At the HSE06 + SOC level, conduction electrons in SD-Li2PO2N shows a peak τ-scaled power factor σS²/τ at 300 K of 4.5 ×10¹⁰ W/(m K² s), a peak τ-scaled power factor σS²/τ at 600 K of 17 ×10¹⁰ W/(m K² s) and a peak τ-scaled power factor σS²/τ at 900 K of 35 ×10¹⁰ W/(m K² s).
At the AM05 level, CrAu5 intermetallic (No. 65) (at the lattice parameters of WAu5) shows a density of electronic states g(E) within roughly 0.2 eV on either side of the Fermi level of 0.363 states/eV per atom, a spin polarisation of the electronic states near the Fermi level of 1.96 % and a largest atomic spin magnetic moment of 3.838 Bohr magnetons.
At the DFT-r2SCAN level, scandium chromium telluride (Sc6CrTe2) (No. 189) shows a modulus of rigidity (G) of 40.9 GPa, a Young's modulus E of 102 GPa, a lateral contraction ratio ν of 0.24, a mass density of 4.70 g/cm3, a bulk modulus of elasticity of 65.8 GPa and a universal anisotropy index A^U of 0.39.
According to r2SCAN+rVV10 with HSE06 band edges, N substituting for Se in ordered BaSe0.25S0.75 (No. 65) (growth conditions giving the lowest defect formation energy) has an E_f(q = +1, E_F = E_VBM) of 0.52 eV, an E_f(q = 0, E_F = E_VBM) of 1.42 eV and an E_f(q = -1, E_F = E_VBM) of 3.31 eV.
According to DFT-r2SCAN, K3Rb2AtO6 (No. 12) has an average electron effective mass of 0.80 m_e.
According to DFT-HSE06, C substituting for O paired with N substituting for O in low quartz (silicon(IV) oxide) has a net spin moment at charge +1 of 0 Bohr magnetons and a net spin moment at charge 0 of 1 Bohr magnetons.
According to GAM, PtPd2Sc3Li3Si3 (No. 44) (remark: doubtful) has a harmonic mean of the directional hole effective masses of 0.326 m_e.
According to r2SCAN+rVV10, ordered In0.5Al0.5Sb (No. 122) has an energy spacing of the two uppermost valence bands of 0.00 eV.
According to DFT-r2SCAN, nickel iridium sulfide (NiIr2S4) (No. 227) has a Ni–S nearest-neighbor distance of 2.24 Å and an Ir–S nearest-neighbor distance of 2.37 Å.
At the DD-PBE0 level, ScKSSe (No. 160) shows a theoretical lowest direct band-gap energy E_dir of 3.310 eV.
At the DFT-r2SCAN level, yttrium platinum silicide (Y4Pt3Si) (No. 25) shows an absorption cross section per unit volume of a small sphere in water from 400 to 700 nm of 18 μm²/μm³ and an absorption cross section per unit volume of a small sphere in water from 700 to 1350 nm of 6.2 μm²/μm³.
According to DFT (LDA), ferric antimonate (FeSbO4) (No. 109) (magnetic moments reversed on every other (001) plane) has a largest atomic spin magnetic moment of 3.694 Bohr magnetons.